* thallium copper uranium sulfide TlCuUS3 in Cmcm: DFT-r2SCAN calculated smallest valence-to-conduction band separation at the same k-point 0.49 eV, calculated E_g^SOC 0.00 eV
* Ba5V5O14 in C2/m, Ba 3d5/2 core level: r2SCAN+U binding energy with respect to the top of the valence band 778.88 eV